Simulation summary

CaLa4Au5 in P4/mmm by PET-OMAD-S (machine-learned potential) => unit-cell volume 253.6 Å³, number of formula units Z 1
KSTl in P3m1 by LDA => conventional cell volume 86.30 Å³, number of atoms in the cell 3
cubic K2SnCl6 in Fm-3m by WC => volume of the conventional unit cell (36 atoms) 999.8 Å³
In19As14Te7 in P31m by r2SCAN => unit cell volume 1246 Å³, number of formula units Z 1
InO4Ti4 in C2/m by r2SCAN => unit cell volume 415.1 Å³, number of atoms in the cell 36
ordered GaSn0.5Ge0.5S3 in Fdd2 by r2SCAN+D3 => volume of the conventional unit cell 3794 Å³, number of atoms in the cell 160
half-Heusler TiRhSb in F-43m by r2SCAN+rVV10 => unit cell volume (Z = 4) 225.5 Å³, volume per atom 18.79 Å³
LiMgRbS2 in I-4m2 by PBEsol => unit cell volume (10 atoms) 227.3 Å³, volume per atom 22.73 Å³
B3GaN2P2 in Pmm2 by rVV10 => volume of the unit cell 112.4 Å³, number of formula units Z 1
UNI in P4/nmm by rVV10 => cell volume V 146.9 Å³, number of formula units Z 2
CPV2 MAX phase by MACE-MPA-0 (machine-learned potential) => unit-cell volume (8 atoms) 87.02 Å³
potassium hexafluoroiodate in R3 by r2SCAN => unit cell volume (hexagonal axes, 24 atoms) 397.0 Å³, volume per atom 16.54 Å³